When orthorhombic LiSiB6 (Cmce) is calculated with HSE06 hybrid DFT, the calculated Eg^dir is 2.90 eV and the bandgap calculated with spin–orbit coupling (SOC) is 2.36 eV.
We ran r2SCAN+U on perovskite TmCoO3 (temperature: 600 K) and found that its median MFP of heat-carrying phonons is 31 nm, its median speed of heat-carrying phonons is 3.0 km s⁻¹ and its τ_median of heat-conducting phonons is 7.9 ps.